Computed values

| Compound | Space group | Case | Method | Remark | Result |
|---|---|---|---|---|---|
| alpha-Al₂O₃ | R3̄c | pair made of a carbon-on-oxygen substitution and a carbon-on-oxygen substitution | hybrid DFT (HSE06) | a level of C_O–C_O may be missing | binding energy (positive if they attract) (C_O(0) + C_O(+2) → C_O–C_O(+2)) 5.72 eV; binding energy (positive if they attract) (C_O(0) + C_O(+1) → C_O–C_O(+1)) 4.99 eV; binding energy (positive if they attract) (C_O(0) + C_O(0) → C_O–C_O(0)) 3.69 eV; binding energy (positive if they attract) (C_O(-1) + C_O(0) → C_O–C_O(-1)) 2.65 eV; binding energy (positive if they attract) (C_O(-1) + C_O(-1) → C_O–C_O(-2)) 1.11 eV |
| monoclinic HfO2 | P21/c | S on O's site next to Sc on Hf's site | hybrid DFT (HSE06) | a level of S_O–Sc_Hf may be missing | binding energy (positive if they attract) (S_O(+4) + Sc_Hf(-1) → S_O–Sc_Hf(+3)) 1.46 eV; binding energy (positive if they attract) (S_O(+2) + Sc_Hf(-1) → S_O–Sc_Hf(+1)) 0.99 eV; binding energy (positive if they attract) (S_O(0) + Sc_Hf(-1) → S_O–Sc_Hf(-1)) 0.33 eV |
| wurtzite AlN | - | pair made of a sulfur-on-nitrogen substitution and a calcium-on-aluminum substitution | DFT (r2SCAN) | - | binding energy (positive if they attract) (Ca_Al(+1) + S_N(+1) → Ca_Al–S_N(+2)) -0.10 eV; binding energy (positive if they attract) (Ca_Al(0) + S_N(+1) → Ca_Al–S_N(+1)) 0.17 eV; binding energy (positive if they attract) (Ca_Al(-1) + S_N(+1) → Ca_Al–S_N(0)) 0.41 eV |
| hexagonal La₂O₃ | P3̄m1 | pair made of the oxygen self-interstitial and a fluorine-on-oxygen substitution | hybrid DFT (HSE06) | the host may rearrange around F_O–O_i(0); a level of F_O(0) may be missing | binding energy (positive if they attract) (between neutral defects) 2.21 eV |
| CuAu-I ordered InGaAs2 | P-4m2 | S on As's site next to Te on As's site, an ordered alloy | hybrid DFT (HSE06) | - | binding energy (positive if they attract) (S_As(+1) + Te_As(+1) → S_As–Te_As(+2)) -0.24 eV |
| cubic O₃Sc₂ | Ia3̄ | pair made of a magnesium-on-scandium substitution and a magnesium-on-scandium substitution | DFT (r2SCAN) | - | binding energy (positive if they attract) (Mg_Sc(-1) + Mg_Sc(-1) → Mg_Sc–Mg_Sc(-2)) -0.35 eV |
| cubic Y2O3 | Ia-3 | N on O's site next to Si on Y's site | PBE0 | N_O–Si_Y(+5) has rearranged away from the named sites; N_O–Si_Y(+5) may not be converged | binding energy (positive if they attract) (N_O(+4) + Si_Y(+1) → N_O–Si_Y(+5)) 0.97 eV |
| diamond cubic Si | Fd3̄m | pair made of tin at a substitutional site and nitrogen at a substitutional site | hybrid DFT (HSE06) | - | binding energy (positive if they attract) (Fermi level at the valence band's top) 0.64 eV; binding energy (positive if they attract) (Fermi level at mid-gap) 0.54 eV; binding energy (positive if they attract) (Fermi level at the conduction band's bottom) 0.37 eV; binding energy (positive if they attract) (between neutral defects) 0.41 eV |
| MgO | Fm3̄m | magnesium divacancy | hybrid DFT (HSE06) | - | binding energy (positive if they attract) (v_Mg(-1) + v_Mg(-1) → v_Mg–v_Mg(-2)) 0.57 eV; binding energy (positive if they attract) (v_Mg(-2) + v_Mg(-1) → v_Mg–v_Mg(-3)) -0.40 eV |
| beta-N₄Si₃ | P6₃/m | pair made of a hydrogen interstitial defect and an oxygen-on-nitrogen substitution | hybrid DFT (HSE06) | the host may rearrange around O_N–H_i(0) | binding energy (positive if they attract) (Fermi level at mid-gap) 1.74 eV |
| α-OSn | - | pair made of an yttrium-on-tin substitution and a nitrogen-on-oxygen substitution | DFT (r2SCAN) | N_O–Y_Sn(0) has rearranged away from the named sites | binding energy (positive if they attract) (N_O(-1) + Y_Sn(+1) → N_O–Y_Sn(0)) 0.15 eV |
| Si2N2O | Cmc21 | vacancy of N next to a vacancy of Si | hybrid DFT (HSE06) | v_N–v_Si can rearrange into a lower defect; v_N(+3) can rearrange into a lower defect; v_N can rearrange into a lower defect; a lower state of v_Si(+1) may be missing; v_Si can rearrange into a lower defect | binding energy (positive if they attract) (Fermi level at the valence band's top) 1.05 eV |
| cubic AsB | - | pair made of a silicon-on-arsenic substitution and a beryllium-on-boron substitution | hybrid DFT (HSE06) | - | binding energy (positive if they attract) (Fermi level at the valence band's top) 0.08 eV; binding energy (positive if they attract) (Fermi level at mid-gap) -1.11 eV; binding energy (positive if they attract) (Fermi level at the conduction band's bottom) -1.20 eV; binding energy (positive if they attract) (between neutral defects) 0.08 eV |
| diamond-cubic Ge | Fd-3m | C on Ge's site next to Sn on Ge's site | hybrid DFT (HSE06) | - | binding energy (positive if they attract) (C_Ge(0) + Sn_Ge(0) → C_Ge–Sn_Ge(0)) 0.32 eV |
| ZB InP | - | pair made of a cadmium-on-indium substitution and a beryllium-on-indium substitution | hybrid DFT (HSE06) | the host may rearrange around Be_In–Cd_In(0) | binding energy (positive if they attract) (Be_In(-1) + Cd_In(-1) + 2 h⁺ → Be_In–Cd_In(0)) 0.49 eV |
| HfZrO4 | Pc | F on O's site next to Si on Hf's site, an ordered alloy | PBE0 | some electrons of Si_Hf(-2) may be the host's own | binding energy (positive if they attract) (F_O(+1) + Si_Hf(-2) → F_O–Si_Hf(-1)) 0.65 eV |
| monoclinic O₂Zr | P2₁/c | pair made of a nitrogen-on-oxygen substitution and a magnesium-on-zirconium substitution | DFT (r2SCAN) | - | binding energy (positive if they attract) (Mg_Zr(-2) + N_O(+4) → Mg_Zr–N_O(+2)) 2.99 eV; binding energy (positive if they attract) (Mg_Zr(-2) + N_O(+2) → Mg_Zr–N_O(0)) 1.51 eV; binding energy (positive if they attract) (Mg_Zr(-2) + N_O(-1) → Mg_Zr–N_O(-3)) -0.61 eV |
| anatase O₂Ti | I4₁/amd | pair made of a hydrogen interstitial defect and an yttrium-on-titanium substitution | hybrid DFT (HSE06) | - | binding energy (positive if they attract) (Y_Ti(0) + H_i(+1) → Y_Ti–H_i(+1)) 0.32 eV; binding energy (positive if they attract) (Y_Ti(-1) + H_i(+1) → Y_Ti–H_i(0)) 0.41 eV |
| 4H-SiC | P63mc | B on Si's site next to Ge on Si's site | hybrid DFT (HSE06) | - | binding energy (positive if they attract) (Fermi level at the valence band's top) 0.07 eV; binding energy (positive if they attract) (Fermi level at mid-gap) 0.05 eV; binding energy (positive if they attract) (Fermi level at the conduction band's bottom) 0.05 eV; binding energy (positive if they attract) (between neutral defects) 0.07 eV |
| wurtzite BeO | P63mc | Li on Be's site next to Li on Be's site | DFT (r2SCAN) | - | binding energy (positive if they attract) (Li_Be(-1) + Li_Be(0) → Li_Be–Li_Be(-1)) 0.30 eV; binding energy (positive if they attract) (Li_Be(-1) + Li_Be(-1) → Li_Be–Li_Be(-2)) -0.82 eV |
| ZrSiO4 | I41/amd | Al on Si's site next to N on O's site | hybrid DFT (HSE06) | - | binding energy (positive if they attract) (Fermi level at mid-gap) -0.88 eV; binding energy (positive if they attract) (Fermi level at the host's own trapped electron's level) -0.88 eV; binding energy (positive if they attract) (between neutral defects) 1.20 eV |
| alpha-quartz O₂Si | P3₂21 | pair made of a gallium-on-silicon substitution and a boron-on-silicon substitution | DFT (r2SCAN) | - | binding energy (positive if they attract) (B_Si(0) + Ga_Si(-1) → B_Si–Ga_Si(-1)) 0.68 eV; binding energy (positive if they attract) (B_Si(-1) + Ga_Si(-1) → B_Si–Ga_Si(-2)) -0.98 eV |
| zinc-blende SiGe | F-43m | P on Ge's site next to Sb on Si's site, an ordered alloy | hybrid DFT (HSE06) | P_Ge–Sb_Si(+2) can rearrange into a lower defect | binding energy (positive if they attract) (P_Ge(+1) + Sb_Si(+1) → P_Ge–Sb_Si(+2)) -0.53 eV |
| GaInO₄Zn | P2/m | pair made of a gallium vacancy and an aluminum-on-zinc substitution, ordered arrangement of the alloy atoms | hybrid DFT (HSE06) | the host may rearrange around Al_Zn–v_Ga(+1); Al_Zn–v_Ga can rearrange into a lower defect; the host may rearrange around v_Ga(0); v_Ga can rearrange into a lower defect | binding energy (positive if they attract) (Fermi level at the valence band's top) 0.73 eV |